Computed values

[PBEsol] Ni12Co5FeMn2 (No. 6): volume of the conventional unit cell (20 atoms) = 212.5 Å³
[PET-OMAD-S (machine-learned potential)] Ir6SnGe2B6 (Fmmm): unit cell volume (Z = 4) = 714.9 Å³, volume per atom = 11.91 Å³
[r2SCAN] Zr3Cu4Ge6 (I4/mmm): unit cell volume (26 atoms) = 417.0 Å³
[r2SCAN] HfLuF7 (No. 14): volume of the conventional unit cell (Z = 4) = 522.4 Å³
[r2SCAN+rVV10] In3Zr10Sb3 (No. 189): conventional cell volume (Z = 1) = 359.2 Å³
[PBEsol] Al2Ga2P3Sb (No. 5): volume of the unit cell (16 atoms) = 354.5 Å³
[r2SCAN] Hf3Ta2B6 (Cmmm): volume of the unit cell (Z = 2) = 251.2 Å³
[MS2] Al3Zr3C5 (No. 194): unit cell volume = 266.5 Å³, number of formula units Z = 2
[PBEsol] SnCa4P (No. 123): volume of the unit cell = 180.0 Å³, number of atoms in the cell = 6
[r2SCAN] Pd6SrSb4 (No. 187): cell volume = 219.0 Å³, number of formula units Z = 1
[PBEsol] dilithium tungstate (Li2WO4) (No. 227): volume of the unit cell (56 atoms) = 600.6 Å³
[EAM (force field)] AgAl3 (P4/nmm): volume of the unit cell = 133.1 Å³, number of atoms in the cell = 8